cubic K₂SiF₆(110)/orthorhombic HfGeTe₄(010) interface by r²SCAN+rVV10 with HSE06 band edges => valence band offset (film relative to the substrate) -5.77 eV, conduction band offset (film relative to the substrate) 3.78 eV
cubic Cs₂PbCl₆(100)/rhombohedral Ga₂O₃(011̄2) interface by r²SCAN+rVV10 with HSE06 band edges => valence band offset (film relative to the substrate) -0.19 eV, conduction band offset (film relative to the substrate) -2.40 eV
rhombohedral Bi₂Se₃(0001)/spinel ZnAl₂S₄(111) interface by r²SCAN+rVV10 with HSE06 band edges => valence band offset (film relative to the substrate) -0.36 eV
tetragonal AgAlS₂(101)/tetragonal SrHCl(001) interface by r²SCAN+rVV10 with HSE06 band edges => valence band offset (film relative to the substrate) 0.902 eV, conduction band offset (film relative to the substrate) -0.948 eV
orthorhombic LaYO₃(001)/rhombohedral KPrS₂(101̄4) interface by r²SCAN+rVV10 with HSE06 band edges (remark: 4f levels left out) => valence band offset (film relative to the substrate) -0.496 eV, conduction band offset (film relative to the substrate) 2.78 eV
cubic CsBr(110)/cubic CsAu(110) interface by r²SCAN+rVV10 with HSE06 band edges => valence band offset (film relative to the substrate) -2.43 eV, conduction band offset (film relative to the substrate) 2.07 eV
hexagonal AlN(101̄0)/orthorhombic Si₂N₂O(110) interface, coincidence cell 2 by r²SCAN+rVV10 with HSE06 band edges => valence band offset (film relative to the substrate) -0.348 eV, conduction band offset (film relative to the substrate) -1.35 eV
orthorhombic Si₂CN₄(100)/cubic SrO(100) interface by r²SCAN+rVV10 with HSE06 band edges => valence band offset (film relative to the substrate) -0.836 eV, conduction band offset (film relative to the substrate) 0.158 eV